When YCu2ScTe4 [P2/m] is calculated with HSE06+SOC, the undoped conductivity over relaxation time (best conducting, 300 K) is 0.00011 ×10¹⁸ per Ω m s, the undoped conductivity over relaxation time (best conducting, 600 K) is 0.034 ×10¹⁸ per Ω m s, the undoped conductivity over relaxation time (best conducting, 900 K) is 0.29 ×10¹⁸ per Ω m s, the undoped conductivity over relaxation time (second, 300 K) is 4.7e-05 ×10¹⁸ per Ω m s, the undoped conductivity over relaxation time (second, 600 K) is 0.017 ×10¹⁸ per Ω m s and the undoped conductivity over relaxation time (second, 900 K) is 0.17 ×10¹⁸ per Ω m s. We ran r2SCAN+SOC on Ba2Se3S [#1] (remark: The undoped crystal's own electrons and holes change the coefficient by 10 μV/K or more up to 10¹⁹ per cm³ at 900 K, and the second set's often at heavier doping and lower temperature too. Those values, of which some even have their sign reversed, hang on the gap, and on giving electrons and holes the same relaxation time. r2SCAN usually makes a gap too narrow. HSE06 gives these bands a gap of 1.67 eV) and found that its undoped conductivity over relaxation time (best conducting, 600 K) is 0.0024 ×10¹⁸ per Ω m s, its undoped conductivity over relaxation time (best conducting, 900 K) is 0.13 ×10¹⁸ per Ω m s, its undoped conductivity over relaxation time (second, 600 K) is 0.00014 ×10¹⁸ per Ω m s, its undoped conductivity over relaxation time (second, 900 K) is 0.0095 ×10¹⁸ per Ω m s, its undoped conductivity over relaxation time (third, 600 K) is 2.7e-05 ×10¹⁸ per Ω m s and its undoped conductivity over relaxation time (third, 900 K) is 0.0013 ×10¹⁸ per Ω m s.